Calculated properties

Calculations on a cubic CsF (100)/trigonal BaZnO2 (10-12) junction, fit 2 with r²SCAN+rVV10 with HSE06 band edges yield a valence offset (film less substrate) of -2.47 eV and a conduction offset (film less substrate) of 0.900 eV.

With HSE06 with spin–orbit coupling, we obtain for holes in Zr3SnO8 in I-42m, #121 a Seebeck coefficient at 300 K (doping 1e+18 per cm³) of 680 μV/K, a Seebeck coefficient at 300 K (doping 1e+19 per cm³) of 483 μV/K, a Seebeck coefficient at 300 K (doping 1e+20 per cm³) of 295 μV/K and a Seebeck coefficient at 300 K (doping 1e+21 per cm³) of 163 μV/K.

Calculations on LiGe2N3 in Cmc21, #36 with DFT-r2SCAN yield a spontaneous polarisation of 129 μC/cm², a switching barrier upper bound of 247 meV/atom, a polar well depth upper bound of 247 meV/atom, an ideal switching field upper bound of 50.7 MV/cm and a non-polar reference's energy above the crystal of 247 meV/atom.

Calculations on BaCaMo2O8 in I-4m2, #119 with DFT-r2SCAN yield an electron mass (in the ab plane) of 1.3 m_e and an electron mass (along c) of 1.2 m_e.

Calculations on cubic perovskite CsMgCl3 with DFT-PBEsol yield a volume of 25 Å³ per atom.

With r²SCAN+U and HSE06, we obtain for Ba3CoNb2O9 in P-3m1 a highest polar longitudinal frequency of 787 cm-1.

With DFT-r2SCAN, we obtain for GaN a Frohlich coupling (hole) of 1.1 and a Frohlich coupling (electron) of 0.43.

With DFT-r2SCAN, we obtain for Mg10Zn3In3 in P-62m an absorption of a small sphere in water (400 to 700 nm) of 6.7 μm²/μm³ and an absorption of a small sphere in water (700 to 1350 nm) of 1.7 μm²/μm³.

With r²SCAN+rVV10, we obtain for C28H24CoN6O8 in P-1, #2 a mean Bader charge (N) of -1.31 e, a mean Bader charge (H) of 0.26 e, a mean Bader charge (Co) of 1.43 e, a mean Bader charge (C) of 0.37 e and a mean Bader charge (O) of -1.26 e.

Calculations on the (001) Pd2Au2AgCu2 surface in C2/m, #12 (11.8 Å film) with r²SCAN+SOC yield a work function of 4.8 eV.

Calculations on Ti5Nb5Ge6 in Amm2, #38 with DFT-r2SCAN yield a bulk modulus of 152 GPa.

Calculations on Mo4Sb2O17 in P-1, #2 with DFT-HSE06 yield a calculated band gap of 2.5 eV.